First-principles data

We ran r²SCAN shifted to the HSE06 gap on Sr2Bi2O2Se3 [C2/m, no. 12] and found that its refractive index at 589 nm at 5° to the c axis is 2.46, its refractive index at 589 nm nearly normal to the bc plane is 4.11 and its refractive index n along [010] at λ = 589 nm is 4.16.
When Sb on the Al site in ordered Ga0.25Al0.75Sb [P-43m, no. 215] (growth conditions giving the lowest defect formation energy) is calculated with r²SCAN+rVV10 with HSE06 band edges, the formation energy at the VBM for charge state +2 is 0.36 eV, the formation energy at the VBM for charge state +1 is 0.83 eV, the formation energy at the VBM for charge state 0 is 1.69 eV and the formation energy at the VBM for charge state -1 is 3.18 eV.
When La2Au3 [R-3m, no. 166] is calculated with r2SCAN, the orbital-resolved DOS at EF for La 5d (eV⁻¹ per La atom) is 1.29, the orbital-resolved DOS at EF for La 4f (eV⁻¹ per La atom) is 0.16 and the orbital-resolved DOS at EF for Au 5d (eV⁻¹ per Au atom) is 0.061.
We ran HSE06 on the (110) face of Mg2SnGeN4 [Pmn21, no. 31] (SnN termination above Mg, from the bulk band edges) and found that its surface IP is 5.4 eV.
When Nb2F13 [P-1, no. 2] is calculated with r²SCAN+rVV10, the E_above_hull is 81 meV atom⁻¹, the cohesive energy is 4.30 eV/atom and the D_calc is 3.56 g/cm³.
We ran r2SCAN on Sc8CoGa2 [C2/m] and found that its average atomic basin volume of scandium from Bader analysis is 14.9 Å^3, its average atomic basin volume of cobalt from Bader analysis is 37.1 Å^3 and its average atomic basin volume of gallium from Bader analysis is 36.1 Å^3.
When alpha-Rb2Te [Pnma] is calculated with r²SCAN+rVV10 (remark: without LO-TO splitting), the maximum zone-center phonon frequency (no LO-TO splitting) is 108 1/cm.
When CsZr2(AsO4)3 [R-3c] is calculated with r2SCAN, the energy separation ΔE to the next valence band is 0.00 eV.
When YPd2Ge2 [I4/mmm, no. 139] is calculated with r2SCAN (remark: without LO-TO splitting), the maximum zone-center phonon frequency (no LO-TO splitting) is 261 1/cm.
We ran r2SCAN on Nb3GeB [Cmcm] and found that its DOS at EF is 0.31 per eV per atom.
When Ca3(BO3)P [P63/mmc, no. 194] (at T = 300 K) is calculated with r2SCAN, the a-axis lattice thermal conductivity of a single 100 nm grain is 2.7 W/m·K, the κL along b in a single 100 nm grain is 2.7 W/m·K and the intragranular κ_lat along the c axis (grain size 100 nm) is 2.6 W/m·K.
When Ag2CdZnF8 [P-1, no. 2] is calculated with HSE06, the maximum absolute site-projected moment within Ag spheres is 0.63 Bohr magnetons.
We ran HSE06 on Sr2Zr3O8 [C2/m, no. 12] and found that its isotropic shear modulus μ (Hill approximation) is 50.36 GPa, its VRH Young's modulus is 131.9 GPa, its isotropic Poisson ratio (VRH) is 0.310, its speed of sound (longitudinal, polycrystalline) is 6.162 km/s, its vt (polycrystal) is 3.236 km/s and its Debye temperature from elastic constants is 433.8 K.
When ZnSc4P4S [R3m, no. 160] is calculated with r2SCAN, the cell volume per atom is 25 Å³/atom.
When Co2FeRuS5 [C2/m] is calculated with r²SCAN+rVV10, the D_calc is 5.34 g/cm³, the energy relative to the most stable decomposition products is 145 meV atom⁻¹ and the cohesive energy is 4.56 eV/atom.
We ran r2SCAN on ScHfIr4Si2 [Amm2, no. 38] and found that its principal EFG component Vzz at the Sc site is -1.21 ×10²¹ V/m², its EFG asymmetry parameter η at the Sc site is 0.32, its magnitude of e²qQ/h at the Sc site is 6.46 MHz and its frequency of the uppermost Sc NQR line is 1.37 MHz.
When O at the As position in Zn2Ge2AsP3 [C2, no. 5] is calculated with HSE06 (remark: further charges may be stable), the ε(+/-) − Ev is 0.84 eV and the Ec − ε(+/-) is 0.96 eV.
We ran r²SCAN+rVV10 on C2H6N2S [P-1, no. 2] and found that its hydrostatic pressure coefficient of the energy gap is -108 meV/GPa, its theoretical band gap volume deformation potential is 1.24 eV, its theoretical direct band gap deformation potential ∂Eg,dir/∂ln V is 0.70 eV and its bulk modulus of elasticity is 11.4 GPa.
We ran r2SCAN on Li2Pt2Zn3Al [P-4m2, no. 115] and found that its DOS at EF is 0.28 per eV per atom.
When the (0001) face of rhombohedral Al4C3 [R-3m, no. 166] is calculated with HSE06, as a correction to r²SCAN+rVV10, the E_vac − E_VBM (HSE06) is 4.44 eV and the depth of the HSE06 conduction band edge below the vacuum level at the most stable surface is 2.30 eV.
When Ga3AlBP5 [R3m, no. 160] (ε_[11-20] = -1.5%, uniaxial) is calculated with PBEsol, the ΔE vs. the undeformed cell is 1.848 meV atom⁻¹ and the uniaxial stress (+ tensile, − compressive) is -2.156 GPa.
We ran r²SCAN + spin-orbit coupling on VP4 [C2/m, no. 12] and found that its orbital moment μL of V for b-axis magnetisation is -0.009 Bohr magnetons.
When Mg4ZrAu5 [P4/mmm] is calculated with r2SCAN, the real part of the dielectric constant at a wavelength of 633 nm is -21 and the imaginary relative permittivity (2nk) at 633 nm is 17.
We ran r²SCAN+rVV10 on KLiGa2Br8 [R-3, no. 148] and found that its Ga–Br nearest-neighbor distance is 2.33 Å, its Li–Br nearest-neighbor distance is 2.75 Å and its K–Br nearest-neighbor distance is 3.74 Å.
When Ca8PdAu4 [R-3m] is calculated with r2SCAN, the formation enthalpy is -0.6 eV/atom.
We ran r2SCAN on Sc8AsP3Se4 [R-3m] and found that its bulk modulus is 92 GPa.
We ran r2SCAN on Ba2Pd6GeBi [C2/m, no. 12] and found that its magnitude of e²qQ/h at the Ge site is 55.4 MHz, its frequency of the uppermost Ge NQR line is 9.10 MHz, its principal EFG component Vzz at the Bi site is 18.1 ×10²¹ V/m², its EFG asymmetry parameter η at the Bi site is 0.95, its magnitude of e²qQ/h at the Bi site is 185 MHz and its frequency of the uppermost Bi NQR line is 28.4 MHz.
When SiSe2 [Cmc21] is calculated with r²SCAN+rVV10, the exfoliation energy is 16.0 meV Å⁻², the exfoliation energy is 57 meV atom⁻¹, the single-layer ionisation potential is 5.24 eV and the monolayer electron affinity is 3.70 eV.
When C13H11N3O2 [P-1] is calculated with HSE06, the theoretical band gap Eg is 2.8 eV.
When Ba3CrTi2O9 [C2/m] is calculated with r²SCAN+U, the principal EFG component Vzz at the Cr site is -5.99 ×10²¹ V/m², the EFG asymmetry parameter η at the Cr site is 0.02, the magnitude of e²qQ/h at the Cr site is 21.7 MHz, the frequency of the uppermost Cr NQR line is 10.9 MHz, the principal EFG component Vzz at the Ti site is -2.06 ×10²¹ V/m² and the EFG asymmetry parameter η at the Ti site is 0.03.
We ran HSE06 + spin-orbit coupling on electrons in the conduction band of AgZn2GaO4 [I-42m, no. 121] and found that its absolute Seebeck coefficient S(T = 600 K) at doping level N = 1e+18 cm⁻³ is -406 μV/K, its absolute Seebeck coefficient S(T = 600 K) at doping level N = 1e+19 cm⁻³ is -216 μV/K and its absolute Seebeck coefficient S(T = 600 K) at doping level N = 1e+20 cm⁻³ is -73 μV/K.
When BeCr2O4 [Pnma, no. 62] is calculated with r²SCAN+U shifted to the HSE06 gap, the direct-transition absorption onset at α = 1 × 10⁴ cm⁻¹ is 4.76 eV, the theoretical offset of the absorption onset above the band gap is 0.20 eV, the direct-transition absorption onset at α = 10 × 10⁴ cm⁻¹ is 4.92 eV, the linear absorption coefficient (direct transitions, 589 nm) is 0.00 per μm and the η_max of an ideal 0.5 μm thick solar cell (direct transitions only) is 0.0 %.